DFT results

When tetragonal TiNi₄ in I4/m is calculated with PBEsol, the average volume per atom is 11.2 Å^3/atom.

We ran r²SCAN on RhIr5 in P4/mmm and found that its L* is 90, its a* (CIELAB colour) is 0.00, its CIELAB b* is -1 and its C*ab is 1.

When Cs3IBr2 in P-3m1 is calculated with r2SCAN+rVV10 shifted to the HSE06 gap, the photon energy hν at the 1 per micron onset of direct absorption is 5.05 eV, the calculated absorption edge offset above Eg is 0.08 eV, the photon energy hν at the 10 per micron onset of direct absorption is 5.69 eV, the α_direct at λ = 589 nm is 0.00 per μm and the ideal solar conversion efficiency of a 0.5 micron thick PV cell without phonon-assisted absorption is 0.0 %.

When orthorhombic Sc₃Ga₂Al₃P₈ in Cmm2 (+0.8% biaxial strain parallel to (001)) is calculated with r²SCAN, the a is 7.976 Å, the b is 7.980 Å, the c is 11.38 Å, the theoretical density is 2.766 g/cc, the mean nearest-neighbor separation is 2.417 Å and the minimum distance from Al to its nearest neighbors is 2.382 Å.

We ran r²SCAN on In7Ga2Sn2 in C2/m and found that its NN In–Ga separation is 2.98 Å, its NN Ga–Sn separation is 2.99 Å and its shortest In–In bond length is 3.10 Å.

We ran optB86b-vdW on rhombohedral Al₇Ge₆Si₃Te₈ in R3m and found that its theoretical density is 4.28 g/cc, its formation energy ΔEcp relative to the most competing phases is 67 meV per atom and its density of states at the Fermi level is 0.15 per eV per atom.

When orthorhombic InSbO₃ in Pnma is calculated with r2SCAN+rVV10, the theoretical density is 6.62 g/cc, the formation energy ΔEcp relative to the most competing phases is 63 meV per atom and the cohesive energy per atom is 4.42 eV/atom.

We ran r²SCAN on monoclinic Ir₂Sn₃ in C2/c and found that its Ir 5d partial density of states at the Fermi level per eV per Ir atom is 0.36, its Sn 5s partial density of states at the Fermi level per eV per Sn atom is 0.037 and its Sn 5p partial density of states at the Fermi level per eV per Sn atom is 0.25.